CuHf₂C in P6₃/mmc, #194 by MS-B86bl -> electronic density of states near the Fermi level (within about 0.2 eV) 0.680 states/eV per atom
HfZrNi4 in F-43m by TM -> electronic density of states near the Fermi level (within about 0.2 eV) 0.809 states/eV per atom
Rh₃Zr₂Hf in Immm, #71, ε_biax = -0.5% in the (001) plane by GGA-PBEsol -> electronic density of states near the Fermi level (within about 0.2 eV) 0.451 states/eV per atom, total energy per atom referenced to zero strain 0.861 meV atom⁻¹, avg. in-plane stress (+ = tension) -1.511 GPa
FeCeGe₃ in I4mm, #107, at 7.5 GPa by HSE -> electronic density of states near the Fermi level (within about 0.2 eV) 0.342 states/eV per atom
Pb2SiGe2 in R3m by HSE -> electronic density of states near the Fermi level (within about 0.2 eV) 0.207 states/eV per atom
Pt₃MoMg₂ in P4/mmm, #123 by r²SCAN+SOC -> electronic density of states near the Fermi level (within about 0.2 eV) 0.398 states/eV per atom
Hf₂OF₅ in Immm, #71 by HSE -> electronic density of states near the Fermi level (within about 0.2 eV) 0.255 states/eV per atom
CoPt₇ in Fm3̄m, #225 by GGA-PBEsol -> electronic density of states near the Fermi level (within about 0.2 eV) 1.507 states/eV per atom, near-EF spin polarization -27.80 %, Voigt–Reuss–Hill shear modulus 91.41 GPa, Young's modulus (Voigt–Reuss–Hill average) 247.1 GPa, C11 370.1 GPa, C12 230.9 GPa
GaAu₂Ge₂ in Cmc2₁, #36, in the unit cell of Au₂GaSn₂ by v2-sregTM -> electronic density of states near the Fermi level (within about 0.2 eV) 0.287 states/eV per atom
Ga₃InAsSb₃ in Cm, #8, at 1.5 GPa by optB88-vdW -> electronic density of states near the Fermi level (within about 0.2 eV) 0.395 states/eV per atom
TiIrCuGa in F-43m by LDA -> electronic density of states near the Fermi level (within about 0.2 eV) 0.810 states/eV per atom, avg. Fermi velocity vF 2.895 10⁵ m/s
Pd2AgSn in P4/mmm, on the lattice of Au2AgSn by WC -> electronic density of states near the Fermi level (within about 0.2 eV) 0.421 states/eV per atom
Mg3La3Ir2Au in P-62m, (10-10) surface, 19.6 Å film by r²SCAN -> electronic density of states near the Fermi level (within about 0.2 eV) 0.627 states/eV per atom
ScBiS in P4/nmm by r²SCAN (remark: doubtful: the k-mesh, or the interpolation on it, may be too coarse) -> electronic density of states near the Fermi level (within about 0.2 eV) 0.089 states/eV per atom
Al₂Ti₂Hf in P4/mbm, #127, (100) face, film thickness 14.7 Å by mBEEF -> electronic density of states near the Fermi level (within about 0.2 eV) 1.061 states/eV per atom
CuCaO₂ in Cmmm, #65, ε_biax = +3% in the (010) plane by r²SCAN -> electronic density of states near the Fermi level (within about 0.2 eV) 0.274 states/eV per atom, total energy per atom referenced to zero strain 17.89 meV atom⁻¹, avg. in-plane stress (+ = tension) 7.776 GPa
Fe2CrCSn in P4/mmm, +1% biaxial strain in the (001) plane by r²SCAN+SOC -> electronic density of states near the Fermi level (within about 0.2 eV) 0.676 states/eV per atom, largest local magnetic moment (spin contribution) 1.802 μ_B, largest single-atom μ_orb (magnitude) 0.031 μ_B
Au₂Fe₃ in P4/mmm, #123, in the unit cell of Fe₃Ni₂ by GGA-PBEsol -> electronic density of states near the Fermi level (within about 0.2 eV) 0.959 states/eV per atom, near-EF spin polarization -25.86 %, largest local magnetic moment (spin contribution) 2.384 μ_B
InAuNi₂ in P4/mmm, #123, in the unit cell of Pd₂AuIn by LDA -> electronic density of states near the Fermi level (within about 0.2 eV) 0.405 states/eV per atom, largest local magnetic moment (spin contribution) 0.000 μ_B
PdAgO₂ in Pmmm, #47 by OFR2 -> electronic density of states near the Fermi level (within about 0.2 eV) 0.424 states/eV per atom, avg. Fermi velocity vF 3.291 10⁵ m/s
AlB2-type Ga₂Ba by HSE12s -> electronic density of states near the Fermi level (within about 0.2 eV) 0.501 states/eV per atom, avg. Fermi velocity vF 3.668 10⁵ m/s
PdO₂F₅ in P1, #1, at 1.5 GPa by rMS-RPBEl -> electronic density of states near the Fermi level (within about 0.2 eV) 0.679 states/eV per atom
marcasite RhN₂, under uniaxial strain of +1.6% in the [010] direction, other dimensions fixed by r²SCAN-L -> electronic density of states near the Fermi level (within about 0.2 eV) 0.546 states/eV per atom
MgBa in P4/mmm, #123, (101) face, film thickness 12.1 Å by rMS-RPBEl -> electronic density of states near the Fermi level (within about 0.2 eV) 1.036 states/eV per atom